Calculated properties

With DFT (r2SCAN), we obtain for the rubidium thallium indium oxide Rb3TlIn2O6 [C2/m, No. 12] (T/K = 600) a heat-carrier mean free path (median) of 12 nm, a median speed of heat-carrying phonons of 2.3 km s⁻¹ and a median τ_ph (heat carriers) of 4.2 ps. With DFT (r2SCAN), we obtain for cupric oxide (CuO) [I4/m, No. 87] (T/K = 300) a heat-carrier mean free path (median) of 110 nm, a median speed of heat-carrying phonons of 2.9 km s⁻¹ and a median τ_ph (heat carriers) of 28 ps. With r2SCAN+U, we obtain for the magnesium nickel oxide Mg2NiO4 [Imma, No. 74] (T/K = 600) a heat-carrier mean free path (median) of 35 nm, a median speed of heat-carrying phonons of 4.6 km s⁻¹ and a median τ_ph (heat carriers) of 7.1 ps. Calculations on barium indate (Ba2In2O5) [Pmm2, No. 25] (T/K = 300) with DFT (r2SCAN) yield a heat-carrier mean free path (median) of 20 nm, a median speed of heat-carrying phonons of 2.5 km s⁻¹ and a median τ_ph (heat carriers) of 8.3 ps. Calculations on the manganese titanium vanadium selenide MnTiVSe4 [Cm, No. 8] (T/K = 600) with DFT (r2SCAN) yield a heat-carrier mean free path (median) of 9.3 nm, a median speed of heat-carrying phonons of 2.4 km s⁻¹ and a median τ_ph (heat carriers) of 3.7 ps. Calculations on MgTiNi2Bi2 [I-42d] (at 600 K) with DFT (r2SCAN) yield a heat-carrier mean free path (median) of 28 nm, a median speed of heat-carrying phonons of 2.2 km s⁻¹ and a median τ_ph (heat carriers) of 11 ps. With DFT (r2SCAN), we obtain for the magnesium zinc oxide MgZnO2 [P3m1, No. 156] (T/K = 600) a heat-carrier mean free path (median) of 4.2 nm, a median speed of heat-carrying phonons of 3.3 km s⁻¹ and a median τ_ph (heat carriers) of 1.2 ps. With DFT (r2SCAN), we obtain for Na2ZnPt2O6 [C2/m] (at 600 K) a heat-carrier mean free path (median) of 12 nm, a median speed of heat-carrying phonons of 3.0 km s⁻¹ and a median τ_ph (heat carriers) of 4.0 ps. With DFT (r2SCAN), we obtain for melilite-type Dy2Be2GeO7 (T/K = 600) a heat-carrier mean free path (median) of 38 nm, a median speed of heat-carrying phonons of 3.3 km s⁻¹ and a median τ_ph (heat carriers) of 8.3 ps. Calculations on the copper magnesium tin telluride Cu2MgSnTe4 [I-42m, No. 121] (T/K = 300) with r2SCAN+rVV10 yield a heat-carrier mean free path (median) of 100 nm, a median speed of heat-carrying phonons of 1.8 km s⁻¹ and a median τ_ph (heat carriers) of 56 ps. With DFT (r2SCAN), we obtain for the barium neodymium manganese sulfide BaNd2MnS5 [I4/mcm, No. 140] (T/K = 300) a heat-carrier mean free path (median) of 14 nm, a median speed of heat-carrying phonons of 2.3 km s⁻¹ and a median τ_ph (heat carriers) of 5.8 ps. Calculations on BiInS3 [Pnma] (at 300 K) with r2SCAN+rVV10 yield a heat-carrier mean free path (median) of 21 nm, a median speed of heat-carrying phonons of 1.5 km s⁻¹ and a median τ_ph (heat carriers) of 14 ps. With DFT (r2SCAN), we obtain for Ba2GeS3F2 [Pnma] (at 300 K) a heat-carrier mean free path (median) of 46 nm, a median speed of heat-carrying phonons of 2.2 km s⁻¹ and a median τ_ph (heat carriers) of 16 ps. Calculations on Ca4BiAsO [I4mm, No. 107] (T/K = 600) with DFT (r2SCAN) yield a heat-carrier mean free path (median) of 17 nm, a median speed of heat-carrying phonons of 2.4 km s⁻¹ and a median τ_ph (heat carriers) of 6.3 ps. Calculations on the barium gadolinium selenide BaGd2Se4 [Pnma, No. 62] (T/K = 600) with r2SCAN+rVV10 yield a heat-carrier mean free path (median) of 12 nm, a median speed of heat-carrying phonons of 1.8 km s⁻¹ and a median τ_ph (heat carriers) of 6.2 ps. Calculations on columbite nickel niobate (T/K = 600) with r2SCAN+U yield a heat-carrier mean free path (median) of 17 nm, a median speed of heat-carrying phonons of 3.2 km s⁻¹ and a median τ_ph (heat carriers) of 4.0 ps.